L10 NiFe | WC | net magnetic moment: 3.25 μB/formula unit
half-Heusler TiRuSb | r2SCAN | net magnetic moment: 0.85 μB/formula unit
Cu2SiS3 (P31) | r2SCAN | net magnetic moment: 0.00 μB/formula unit
MnPd7 (Fm-3m) | r2SCAN | net magnetic moment: 6.45 μB/formula unit
SrAu2Br8 (C2/m) | rev-vdW-DF2 | net magnetic moment: 0.00 μB/formula unit
CsPd2P2 (I4/mmm) | r2SCAN+rVV10 | net magnetic moment: 0.00 μB/formula unit
CsCl-type OsAl | r2SCAN | net magnetic moment: 0.00 μB/formula unit
Ba2CuNiO4 (C2/m) | optB88-vdW (remark: another spin order may be lower) | net magnetic moment: 1.00 μB/formula unit
Mg4Os2Be (I4/mmm) | r2SCAN+rVV10 (remark: the magnetic order is undecided) | net magnetic moment: 1.00 μB/formula unit
Ti2Tc (I4/mmm) | PBEsol | net magnetic moment: 0.00 μB/formula unit
Li3SbO4 (P2/c) | HSE06 | net magnetic moment: 0.00 μB/formula unit
BaPdGe3 (I4mm) | PBE | net magnetic moment: 0.00 μB/formula unit
KCu4AsS4 (P21) | r2SCAN | net magnetic moment: 0.00 μB/formula unit
Rb2O (P42/mnm) | rev-vdW-DF2 | net magnetic moment: 0.00 μB/formula unit
BaInNb2N5 (Pna21) | r2SCAN | net magnetic moment: 0.00 μB/formula unit
Au2CdIn2 (P63/mmc) | r2SCAN | net magnetic moment: 0.00 μB/formula unit